Computed values

Within DFT (PBEsol), SrAs (P-62m) is found to have a lowest optical phonon frequency at Γ (imaginary shown as negative) of 87.51 cm-1, an orientation-averaged linear thermal expansion coefficient α_L(300 K) of 13.06 10⁻⁶/K, a Gruneisen gamma at 300 K of 1.270, a C_p(300 K) of 49.16 J/(mol K) and an absolute entropy at 298.15 K of 80.56 J/(mol K).
Measurements on BeS (F-43m) find a heat capacity of 34.1 J/(mol K) (298 K). BeS (Pm-3n) was studied in PBEsol, quasi-harmonic to first order, at constant pressure, with the electrons' part, if any, where its PBEsol specific heat at constant pressure at 300 K equals 37.6 J/(mol K).
Within DFT (PBEsol), InAlSb2 (R3m) is found to have a lowest optical phonon frequency at Γ (imaginary shown as negative) of 37.46 cm-1, an orientation-averaged linear thermal expansion coefficient α_L(300 K) of 4.960 10⁻⁶/K, a Gruneisen gamma at 300 K of 0.580, a C_p(300 K) of 94.44 J/(mol K) and an absolute entropy at 298.15 K of 154.24 J/(mol K).
When SnTe (Fm-3m) is measured, the linear thermal expansion coefficient is 21 10⁻⁶/K (cubic, 270 K), the heat capacity is 51.5 J/(mol K) (298.15 K) and the standard entropy is 101 J/(mol K) (298 K). Within DFT (PBEsol), rock-salt SnTe (Fm-3m) is found to have an orientation-averaged linear thermal expansion coefficient α_L(300 K) of 18.32 10⁻⁶/K, a Gruneisen gamma at 300 K of 1.988, a C_p(300 K) of 50.82 J/(mol K) and an absolute entropy at 298.15 K of 99.62 J/(mol K).